{"compound": "tetragonal ZnZr5", "space_group": "P4/mmm", "method": "MS-PBEl", "cell volume (Z = 1) [Å³]": 130.5}
{"compound": "orthorhombic O6Si2Zr", "space_group": "C222", "method": "rigid-ion Morse (force field)", "unit cell volume [Å³]": 319.3, "number of atoms in the cell": 18}
{"compound": "WPt2In", "space_group": "P4/mmm", "method": "r2SCAN", "conventional cell volume (Z = 1) [Å³]": 65.86}
{"compound": "tetragonal Co7Ir", "space_group": "P4/mmm", "method": "PET-OMat-S (machine-learned potential)", "cell volume [Å³]": 92.74, "number of atoms in the cell": 8, "volume per atom [Å³]": 11.59}
{"compound": "triclinic Cl12Np2Tl5", "space_group": "P1", "method": "r²SCAN+U", "unit cell volume [Å³]": 677.5, "number of atoms in the cell": 19, "volume per atom [Å³]": 35.66}
{"compound": "tetragonal As2HfSn2Zr", "space_group": "P4mm", "method": "HSE12s", "cell volume V [Å³]": 128.5, "number of formula units Z": 1}
{"compound": "rhombohedral As2Ni2SrTi", "space_group": "R3m", "method": "vdW-DF-cx", "conventional cell volume (hexagonal axes, Z = 3) [Å³]": 330.2}
{"compound": "triclinic CuGaHg2S2Te2", "space_group": "P1", "method": "LDA", "volume of the unit cell [Å³]": 200.8, "number of formula units Z": 1}
{"compound": "MgS", "space_group": "Pmmn", "method": "PET-OMAD-S (machine-learned potential)", "unit cell volume (Z = 6) [Å³]": 291.5, "volume per atom [Å³]": 24.29}
{"compound": "monoclinic AgCuIn2NiPd3", "space_group": "Pm", "method": "PBEsol", "volume of the unit cell (8 atoms) [Å³]": 121.1}
{"compound": "monoclinic Nb3Se8Ta", "space_group": "P2/m", "method": "MACE-MPA-0 (machine-learned potential)", "conventional cell volume [Å³]": 267.4, "number of formula units Z": 1}
{"compound": "tetragonal H4PdRb2", "space_group": "I4/mmm", "method": "SCAN", "unit cell volume (Z = 2) [Å³]": 292.3, "volume per atom [Å³]": 20.88}
{"compound": "tetragonal AuC2GaMn6", "space_group": "P4/mmm", "method": "PBE", "cell volume (Z = 1) [Å³]": 119.0, "volume per atom [Å³]": 11.90}
{"compound": "orthorhombic SnTe", "space_group": "Pnma", "method": "rev-vdW-DF2", "conventional cell volume [Å³]": 256.3, "number of atoms in the cell": 8}
{"compound": "CoNi2Pt6", "space_group": "P-1", "method": "r2SCAN", "cell volume V (Z = 1) [Å³]": 126.3}
{"compound": "cubic AuMo26", "space_group": "Im-3m", "method": "r2SCAN", "volume of the conventional unit cell (Z = 2) [Å³]": 848.9}